{"formula": "manganese zirconium telluride (MnZrTe4)", "sg": "#10", "xc": "r2SCAN + SOC", "magneto-crystalline anisotropy energy E_MCA [meV per magnetic atom]": 0.36, "magnetic hardness parameter √(K/(μ₀M_s²))": 3.01, "upper bound on (BH)_max [kJ/m³]": 9, "spin magnetization μ₀M [T]": 0.22}
{"formula": "Ni-Ga-Al compound Ni9GaAl2", "sg": "#123", "xc": "r2SCAN + SOC", "magneto-crystalline anisotropy energy E_MCA [meV per magnetic atom]": -0.0002, "spin magnetization μ₀M [T]": 0.24}